* MoVS₄ (P3̄m1, #164): PBE+D3(BJ) (remark: another spin order may be lower) net magnetic moment 0.77 μB per formula unit
* Ag₂AlIO₆ (R3, #146): r2SCAN meta-GGA net magnetic moment 0.00 μB per formula unit
* CdAl (P4/nmm, #129): r2SCAN+rVV10 net magnetic moment 0.00 μB per formula unit
* HfZrV₂Se₈ (P2/m, #10): v2-sregTM (remark: another spin order may be lower) net magnetic moment 2.19 μB per formula unit
* Zr2ReRh (Pm-3m): r2SCAN meta-GGA net magnetic moment 0.00 μB per formula unit
* RuIr₂O₇ (C2/c, #15): r2SCAN+rVV10 net magnetic moment 0.00 μB per formula unit
* CoPt₄ (I4/mmm, #139): DFT-LDA net magnetic moment 2.62 μB per formula unit
* BaZr(AsO₄)₂ (C2/m, #12): r2SCAN+rVV10 net magnetic moment 0.00 μB per formula unit
* LaCrF₆ (R3̄, #148): GGA-PBEsol (remark: the magnetic order is undecided) net magnetic moment 0.00 μB per formula unit
* Cs₂LiYI₆ (Fm3̄m, #225): r2SCAN+rVV10 net magnetic moment 0.00 μB per formula unit
* SrAgGe2 (Pnma): r2SCAN meta-GGA net magnetic moment 0.00 μB per formula unit
* Mn₃Co₂Pt₃Ni₄ (P2/m, #10): vdW-DF2 (remark: another spin order may be lower) net magnetic moment 15.89 μB per formula unit
* SiTeO₅ (I4̄, #82): r2SCAN+rVV10 net magnetic moment 0.00 μB per formula unit
* NbAuZn (P6̄m2, #187): r2SCAN meta-GGA net magnetic moment 0.00 μB per formula unit
* CaCo₃V₄O₁₂ (Im3̄, #204): r2SCAN meta-GGA (remark: the magnetic order is undecided) net magnetic moment 7.0 μB per formula unit
* CrSi (P213): GGA-PBE net magnetic moment 0.3 μB per formula unit
* K2VO3 (Cmce): r2SCAN meta-GGA net magnetic moment 0.00 μB per formula unit
* Cs₂BiReO₆ (P1̄, #2): r2SCAN meta-GGA net magnetic moment 0.00 μB per formula unit
* RbInS₂ (I4/mcm, #140): r2SCAN+rVV10 net magnetic moment 0.00 μB per formula unit
* MnFe₂Pt (Pmm2, #25): DFT-LDA (remark: another spin order may be lower) net magnetic moment 8.95 μB per formula unit
* SrCaCu₂P₂ (Pnnm, #58): HSE06 hybrid DFT net magnetic moment 0.00 μB per formula unit
* La₃Ag₃In (C2/m, #12): r2SCAN meta-GGA net magnetic moment 0.66 μB per formula unit
* ZrTi₃TaN₅ (R3m, #160): r2SCAN meta-GGA net magnetic moment 0.00 μB per formula unit
* LaAu₇Zn₅ (Imm2, #44): r2SCAN meta-GGA net magnetic moment 0.00 μB per formula unit